DFT results

r2SCAN gives hexagonal Nb2Mn3Ir [P63/mmc] a shear modulus μ of 104 GPa, an elastic modulus (E) of 259 GPa, a Poisson's ratio (μ) of 0.24, a calculated density of 10.1 g/cm3, a bulk modulus of 164 GPa and a universal anisotropy factor AU of 0.05.
LDA gives cubic Ni6InO8 [Fm-3m] a N(E) within ~0.4 eV of EF of 1.165 states/eV per atom and a highest spin moment of any atom of 0.000 μB.
an independent-particle absorption spectrum (r2SCAN, shifted to HSE06's gap) predicts that orthorhombic ordered Sn0.5Ge0.5O2 [Cmmm] has a calculated optical absorption edge minus bandgap of 0.82 eV, a birefringence at a wavelength of 589 nm of 0.073 and a refractive index n (λ = 589 nm) of 1.98.
r2SCAN+rVV10 predicts that the (-112) face of triclinic ordered GeSe0.75S0.25 [P-1] (terminated by 2 Se over Se, from the bulk band edges) has an E_vac − E_CBM of 4.20 eV.
r2SCAN+rVV10 predicts that tetragonal C4H12BrN [P4/nmm] has a distance to the convex hull of 104 meV atom⁻¹, a crystal binding energy relative to isolated atoms of 3.86 eV/atom and a calculated density of 1.67 g/cm3.
r2SCAN+rVV10 with HSE06 band edges predicts that Pbcn BiVO4(010) on Cmcm Ca3VN3(100) has a valence-band edge of BiVO4 above that of Ca3VN3 of -2.64 eV.
r2SCAN+rVV10 predicts that monoclinic La6Pt2Se3S [C2/m] has a bare intraband plasma frequency ħω_p of 1.87 eV, a minimum Drude plasma frequency over polarization directions of 1.50 eV, a lowest-energy plasmon of 11.74 eV, an absorptance averaged over the solar spectrum in the opaque limit of 59 %, a VLT (10 nm film) of 72 % and a spectral width of the hyperbolic regime of 0.00 eV.
HISS+SOC predicts that the (10-10) surface of Co2Ga2Ge [P-3m1] (6.8 Å film) (remark: doubtful: the cells may be in different spin or electronic states, so their differences needn't come from the stated change) has a work function Φ of 4.71 eV.